Computed values

LuAg2Cd (Fm-3m) | r2SCAN meta-GGA | cell volume: 320.5 Å³ | number of formula units Z: 4
hexagonal TaSi<sub>2</sub> | SCAN | volume of the unit cell: 128.7 Å³ | number of atoms in the cell: 9
Sm<sub>2</sub>C<sub>3</sub>N<sub>6</sub> (#167) | r²SCAN+rVV10 | cell volume (hexagonal axes): 1142 Å³ | number of formula units Z: 6 | volume per atom: 17.31 Å³
IrV<sub>2</sub>Nb (#131) | r2SCAN meta-GGA | cell volume (8 atoms): 118.1 Å³ | volume per atom: 14.76 Å³
CuAg<sub>2</sub>SbTe<sub>4</sub> (#121) | r²SCAN+rVV10 | unit cell volume: 491.4 Å³ | number of formula units Z: 2
B2AsP (R3m) | rSCAN | unit cell volume (hexagonal axes): 303.1 Å³ | number of atoms in the cell: 24
MoZr<sub>2</sub>Ge<sub>2</sub> (#127) | DFT (PBEsol) | cell volume V: 174.3 Å³ | number of formula units Z: 2
TiWMo2Se6Te2 (Cm) | PBE+D3(BJ) | unit cell volume: 505.4 Å³ | number of atoms in the cell: 24